formula & space group & functional & result \\
\hline
orthorhombic Co$_5$Ti & No. 65 & DFT (r2SCAN) & shear modulus 81.2 GPa; Young's modulus 214 GPa; Poisson ratio 0.32; density 8.31 g/cm³; hydrostatic bulk modulus 193 GPa; universal anisotropy index 3.3 \\
orthorhombic NiLuGe & No. 62 & DFT (r2SCAN) & shear modulus 69 GPa; Young's modulus 175 GPa \\